r²SCAN predicts that dilute germanium-site boron in Ta₂Ge [No. 62] has a dissolution energy at saturation of 1.05 eV and a solute-induced volume change of -8.6 Å³ per solute atom.

r²SCAN predicts that a dilute Ga solute in EuZn2Ge2 [P4/nmm] (remark: it replaces Ge) has a dissolution energy at saturation of -0.12 eV and a solute-induced volume change of -2.2 Å³ per solute atom.

r²SCAN predicts that a dilute O solute on N's site in Ta4C3N [Pm-3m] has a dissolution energy at saturation of 1.11 eV and a solute-induced volume change of 1.9 Å³ per solute atom.

r²SCAN predicts that a dilute Si impurity in NiB [No. 63] (remark: it replaces B) has a dissolution energy at saturation of 2.20 eV and a solute-induced volume change of 8.2 Å³ per solute atom.

r²SCAN predicts that dilute nitrogen-site carbon in WC-type NbN [No. 187] has a dissolution energy at saturation of 0.52 eV and a solute-induced volume change of 0.9 Å³ per solute atom.

r²SCAN predicts that a dilute Ga impurity in C54 TiGe₂ (remark: it replaces Ge) has a dissolution energy at saturation of 0.06 eV and a solute-induced volume change of 0.7 Å³ per solute atom.

r²SCAN predicts that a dilute Te impurity in FeB-type TiSi (remark: it replaces Si) has a dissolution energy at saturation of 2.66 eV and a solute-induced volume change of 10.8 Å³ per solute atom.

r²SCAN gives a dilute Zn impurity in Fe₂MnAl [No. 107] (remark: it replaces Mn) a dissolution energy at saturation of 0.12 eV and a solute-induced volume change of 1.4 Å³ per solute atom.

r2SCAN+rVV10 gives a dilute P solute in PtTe [R-3m] (remark: it replaces Te) a dissolution energy at saturation of 0.96 eV and a solute-induced volume change of -4.3 Å³ per solute atom.

r²SCAN predicts that a dilute Pt impurity in SrRuO₃ [No. 167] (remark: it replaces Ru) has a dissolution energy at saturation of 0.96 eV and a solute-induced volume change of 2.1 Å³ per solute atom.

r²SCAN predicts that a dilute Cr impurity in HfB₁₂ [No. 225] (remark: it replaces Hf) has a dissolution energy at saturation of 1.39 eV, a solute-induced volume change of -1.0 Å³ per solute atom and a solute magnetic moment of 2.7 μB.

r²SCAN gives dilute nitrogen-site oxygen in ordered Zr₀.₁₂₅Ti₀.₈₇₅N [No. 225] a dissolution energy at saturation of 0.44 eV and a solute-induced volume change of 1.2 Å³ per solute atom.